Simulation summary

HfZrZn17 (R3m) by r2SCAN meta-GGA => electrons per atom (filled shells, Hf 5d) 3.9, band centre from the Fermi level (filled shells, Hf 5d) -2.22 eV, electrons per atom (filled shells, Zr 4d) 3.9, band centre from the Fermi level (filled shells, Zr 4d) -2.02 eV, electrons per atom (filled shells, Zn 3d) 10, band centre from the Fermi level (filled shells, Zn 3d) -8.06 eV
ZrTaSn (P4/nmm) by r2SCAN meta-GGA => electrons per atom (filled shells, Sn 5p) 3.0, band centre from the Fermi level (filled shells, Sn 5p) -3.05 eV
Cr₂WV (#123) by r2SCAN meta-GGA => electrons per atom (filled shells, V 3d) 3.8, band centre from the Fermi level (filled shells, V 3d) -1.60 eV, electrons per atom (filled shells, W 5d) 5.0, band centre from the Fermi level (filled shells, W 5d) -2.64 eV, electrons per atom (filled shells, Cr 3d) 5.2, band centre from the Fermi level (filled shells, Cr 3d) -1.76 eV
Sr₆As₃N (#14) by r2SCAN+rVV10 => electrons per atom (filled shells, As 4s) 1.8, band centre from the valence band top (filled shells, As 4s) -9.05 eV, electrons per atom (filled shells, As 4p) 4.9, band centre from the valence band top (filled shells, As 4p) -0.98 eV, electrons per atom (filled shells, N 2p) 4.9, band centre from the valence band top (filled shells, N 2p) -0.90 eV
Zr3Ti3Ge2Si (P-62m) by r2SCAN meta-GGA => electrons per atom (filled shells, Ge 4p) 3.2, band centre from the Fermi level (filled shells, Ge 4p) -2.60 eV, electrons per atom (filled shells, Si 3p) 3.1, band centre from the Fermi level (filled shells, Si 3p) -2.85 eV
Hg₃Ac₂O₆ (#12) by r2SCAN meta-GGA => electrons per atom (filled shells, O 2p) 4.9, band centre from the valence band top (filled shells, O 2p) -1.58 eV
AlGaCuNb (#47) by r2SCAN meta-GGA => electrons per atom (filled shells, Ga 4p) 2.3, band centre from the Fermi level (filled shells, Ga 4p) -3.90 eV, electrons per atom (filled shells, Al 3p) 2.1, band centre from the Fermi level (filled shells, Al 3p) -4.04 eV
CoMn₂Ti₃P₆O₂₄ (#1) by r2SCAN+U => electrons per atom (filled shells, Co 3d) 7.1, band centre from the valence band top (filled shells, Co 3d) -2.18 eV, electrons per atom (filled shells, Mn 3d) 5.1, band centre from the valence band top (filled shells, Mn 3d) -2.85 eV, electrons per atom (filled shells, Ti 3d) 1.9, band centre from the valence band top (filled shells, Ti 3d) -5.38 eV
Ag₂CrO₄ (silver chromate) (#121) by r2SCAN meta-GGA => electrons per atom (filled shells, Ag 4d) 9.8, band centre from the valence band top (filled shells, Ag 4d) -1.77 eV, electrons per atom (filled shells, Cr 3d) 4.0, band centre from the valence band top (filled shells, Cr 3d) -4.65 eV, electrons per atom (filled shells, O 2p) 4.8, band centre from the valence band top (filled shells, O 2p) -3.60 eV
Ti2CuSb3 (P-4m2) by r2SCAN meta-GGA => electrons per atom (filled shells, Ti 3d) 3.0, band centre from the Fermi level (filled shells, Ti 3d) -1.57 eV, electrons per atom (filled shells, Cu 3d) 9.7, band centre from the Fermi level (filled shells, Cu 3d) -3.09 eV, electrons per atom (filled shells, Sb 5s) 1.7, band centre from the Fermi level (filled shells, Sb 5s) -9.43 eV
In₅Mg (#123) by r2SCAN meta-GGA => electrons per atom (filled shells, In 5s) 1.3, band centre from the Fermi level (filled shells, In 5s) -4.65 eV, electrons per atom (filled shells, In 5p) 1.9, band centre from the Fermi level (filled shells, In 5p) -3.44 eV
AgZn2GaSe4 (I-42m) by r2SCAN meta-GGA => electrons per atom (filled shells, Ga 4p) 1.7, electrons per atom (filled shells, Se 4p) 4.9, band centre from the valence band top (filled shells, Se 4p) -2.73 eV
Co₃Si (#140) by r2SCAN meta-GGA => electrons per atom (filled shells, Co 3d) 7.9, band centre from the Fermi level (filled shells, Co 3d) -2.31 eV, electrons per atom (filled shells, Si 3p) 3.0, band centre from the Fermi level (filled shells, Si 3p) -4.93 eV
Zn₃Ce (#63) by r2SCAN meta-GGA => electrons per atom (filled shells, Ce 5d) 3.1, band centre from the Fermi level (filled shells, Ce 5d) -1.99 eV, electrons per atom (filled shells, Ce 4f) 1.2, band centre from the Fermi level (filled shells, Ce 4f) -0.33 eV, electrons per atom (filled shells, Zn 3d) 9.9, band centre from the Fermi level (filled shells, Zn 3d) -7.26 eV
Tc₂TlLiO₈ (#12) by r2SCAN meta-GGA => electrons per atom (filled shells, Tl 6s) 1.9, band centre from the valence band top (filled shells, Tl 6s) -1.91 eV, electrons per atom (filled shells, Tl 6p) 0.4, band centre from the valence band top (filled shells, Tl 6p) -3.08 eV, electrons per atom (filled shells, Tc 4d) 4.2, band centre from the valence band top (filled shells, Tc 4d) -4.62 eV
GdK₃P₂ (#72) by r2SCAN+rVV10 => electrons per atom (filled shells, K 3p) 6.0, band centre from the valence band top (filled shells, K 3p) -14.56 eV, electrons per atom (filled shells, Gd 5d) 2.1, electrons per atom (filled shells, Gd 4f) 7.1, band centre from the valence band top (filled shells, Gd 4f) -4.35 eV, electrons per atom (filled shells, P 3p) 4.4
InAu₄Ag₄ (#139) by r2SCAN meta-GGA => electrons per atom (filled shells, Ag 4d) 9.9, band centre from the Fermi level (filled shells, Ag 4d) -4.74 eV, electrons per atom (filled shells, Au 5d) 9.7, band centre from the Fermi level (filled shells, Au 5d) -4.51 eV, electrons per atom (filled shells, In 5s) 1.4, band centre from the Fermi level (filled shells, In 5s) -5.98 eV
ZrInCuTe₃ (#62) by r2SCAN+rVV10 => electrons per atom (filled shells, Cu 3d) 9.8, band centre from the Fermi level (filled shells, Cu 3d) -3.03 eV, electrons per atom (filled shells, In 5s) 1.8, band centre from the Fermi level (filled shells, In 5s) -4.04 eV, electrons per atom (filled shells, In 5p) 1.2, electrons per atom (filled shells, Zr 4d) 2.9
Ga₇PdLa₂ (#115) by r2SCAN meta-GGA => electrons per atom (filled shells, Ga 4s) 1.0, band centre from the Fermi level (filled shells, Ga 4s) -6.97 eV, electrons per atom (filled shells, Ga 4p) 2.1, band centre from the Fermi level (filled shells, Ga 4p) -3.51 eV
SnPaCl₆ (#148) by r2SCAN+rVV10 => electrons per atom (filled shells, Pa 6d) 2.1, electrons per atom (filled shells, Pa 5f) 1.8, band centre from the valence band top (filled shells, Pa 5f) -1.49 eV, electrons per atom (filled shells, Sn 5s) 1.9, band centre from the valence band top (filled shells, Sn 5s) -6.06 eV, electrons per atom (filled shells, Sn 5p) 1.2
WCrRuPt (Pmmm) by r2SCAN meta-GGA => electrons per atom (filled shells, W 5d) 4.8, band centre from the Fermi level (filled shells, W 5d) -3.25 eV, electrons per atom (filled shells, Cr 3d) 5.0, band centre from the Fermi level (filled shells, Cr 3d) -2.17 eV, electrons per atom (filled shells, Ru 4d) 7.3, band centre from the Fermi level (filled shells, Ru 4d) -2.99 eV
KTlBr4 (Pnna) by r2SCAN+rVV10 => electrons per atom (filled shells, K 3p) 6.0, band centre from the valence band top (filled shells, K 3p) -11.71 eV, electrons per atom (filled shells, Tl 6s) 1.1, band centre from the valence band top (filled shells, Tl 6s) -5.59 eV, electrons per atom (filled shells, Tl 6p) 1.4, electrons per atom (filled shells, Br 4p) 5.4
Ga₂CuRhLa (#129) by r2SCAN meta-GGA => electrons per atom (filled shells, La 5d) 2.1, band centre from the Fermi level (filled shells, La 5d) -2.59 eV, electrons per atom (filled shells, La 4f) 0.2, band centre from the Fermi level (filled shells, La 4f) -1.76 eV, electrons per atom (filled shells, Rh 4d) 8.3, band centre from the Fermi level (filled shells, Rh 4d) -2.55 eV
TaTi₄C₄ (#87) by r2SCAN meta-GGA => electrons per atom (filled shells, Ti 3d) 2.8, band centre from the Fermi level (filled shells, Ti 3d) -2.93 eV, electrons per atom (filled shells, Ta 5d) 3.8, electrons per atom (filled shells, C 2p) 3.4, band centre from the Fermi level (filled shells, C 2p) -3.52 eV
Pd₂ScLaSi₂ (#164) by r2SCAN meta-GGA => electrons per atom (filled shells, Pd 4d) 9.2, band centre from the Fermi level (filled shells, Pd 4d) -3.71 eV, electrons per atom (filled shells, Si 3p) 3.1, band centre from the Fermi level (filled shells, Si 3p) -2.64 eV
Sn₃In₁₂Mg (#123) by r2SCAN meta-GGA => electrons per atom (filled shells, Sn 5p) 2.3, band centre from the Fermi level (filled shells, Sn 5p) -3.08 eV
AlGa₇La₂ (#115) by r2SCAN meta-GGA => electrons per atom (filled shells, La 5d) 2.1, band centre from the Fermi level (filled shells, La 5d) -2.95 eV, electrons per atom (filled shells, La 4f) 0.2, band centre from the Fermi level (filled shells, La 4f) -1.52 eV, electrons per atom (filled shells, Ga 4s) 1.0, band centre from the Fermi level (filled shells, Ga 4s) -7.16 eV
TaTiO₄ (#35) by r2SCAN+U => electrons per atom (filled shells, Ti 3d) 2.1, band centre from the valence band top (filled shells, Ti 3d) -3.60 eV, electrons per atom (filled shells, Ta 5d) 2.3, band centre from the valence band top (filled shells, Ta 5d) -6.59 eV, electrons per atom (filled shells, O 2p) 4.9, band centre from the valence band top (filled shells, O 2p) -5.23 eV
Ni₂MnLa₂ (#71) by r2SCAN meta-GGA => electrons per atom (filled shells, Ni 3d) 8.9, band centre from the Fermi level (filled shells, Ni 3d) -1.95 eV
ZnPd₂Mn (#139) by r2SCAN meta-GGA => electrons per atom (filled shells, Mn 3d) 5.5, band centre from the Fermi level (filled shells, Mn 3d) -3.55 eV, electrons per atom (filled shells, Pd 4d) 9.5, band centre from the Fermi level (filled shells, Pd 4d) -3.58 eV, electrons per atom (filled shells, Zn 3d) 10, band centre from the Fermi level (filled shells, Zn 3d) -7.58 eV
BiCu₄SrP₂ (#123) by r2SCAN meta-GGA => electrons per atom (filled shells, P 3p) 4.4, band centre from the Fermi level (filled shells, P 3p) -3.45 eV
Sn₄PtPdLa₂ (#38) by r2SCAN meta-GGA => electrons per atom (filled shells, Pt 5d) 9.0, band centre from the Fermi level (filled shells, Pt 5d) -3.76 eV, electrons per atom (filled shells, Sn 5s) 1.4, band centre from the Fermi level (filled shells, Sn 5s) -7.84 eV, electrons per atom (filled shells, Sn 5p) 2.7, band centre from the Fermi level (filled shells, Sn 5p) -3.05 eV